{"formula": "Ni₄Al₆O₁₈B", "sg": "Pm, no. 6", "xc": "DFT (r2SCAN)", "total magnetic moment [μB per formula unit]": 0.00}
{"formula": "Fe₇Co", "sg": "Fm3̄m, no. 225", "xc": "PBEsol+SOC", "remark": "another spin order may be lower", "total magnetic moment [μB/formula unit]": 19.74}
{"formula": "AlZn₇Cu₁₆YSi₇Te₃₂", "sg": "Cm, no. 8", "xc": "HSEsol", "magnetic moment per formula unit [μB]": 0.00}
{"formula": "Eu(OH)2I", "sg": "P21/m", "xc": "r²SCAN+rVV10", "total spin moment per formula unit [μB]": 6.21}
{"formula": "RhU₂C₂", "sg": "I4/mmm, no. 139", "xc": "DFT (LDA)", "total spin moment [μB/formula unit]": 1.24}
{"formula": "Sc3Ir3SiP2", "sg": "P-62m", "xc": "DFT (r2SCAN)", "total magnetic moment [μB per formula unit]": 0.00}
{"formula": "Cd₂Ti₃C₂", "sg": "R3̄m, no. 166", "xc": "DFT (r2SCAN)", "total magnetic moment [μB per formula unit]": 0.00}
{"formula": "CsFe(CN)3", "sg": "R3m", "xc": "DFT (r2SCAN)", "total spin moment [μB/formula unit]": 0.00}